Computed values

- Sc<sub>2</sub>TlC (scandium thallium carbide) (R-3m, rhombohedral): DFT-r2SCAN unit cell volume (hexagonal axes) 223.6 Å³, number of atoms in the cell 12
- CsHF (I4/mmm): r²SCAN+rVV10 cell volume V 264.8 Å³, number of formula units Z 4, volume per atom 22.07 Å³
- Cs<sub>3</sub>Tl<sub>3</sub>HgBr<sub>8</sub> (cesium thallium mercury bromide) (R-3m, rhombohedral): r²SCAN+rVV10 unit cell volume (hexagonal axes) 1900 Å³, number of atoms in the cell 45
- In<sub>2</sub>CdSiO<sub>6</sub> (P-6m2, hexagonal): DFT-PBEsol unit-cell volume 126.6 Å³, number of atoms in the cell 10
- ZrNa<sub>2</sub>Li<sub>2</sub>S<sub>3</sub>Se (P1, triclinic): DFT-r2SCAN cell volume V (9 atoms) 236.8 Å³
- oldhamite (calcium sulfide): PBEsol+D3 cell volume (8 atoms) 176.5 Å³, volume per atom 22.06 Å³
- cubic perovskite barium zirconate: LDA+U cell volume V 71.66 Å³, number of formula units Z 1
- Mg2GaSbO6 (R3): DFT-r2SCAN unit-cell volume (hexagonal axes) 311.1 Å³, number of formula units Z 3